* As₂Te₂Se in R3̄m, no. 166: r2SCAN+D4 conventional cell volume (hexagonal axes) 402.4 Å³, number of atoms in the cell 15, volume per atom 26.83 Å³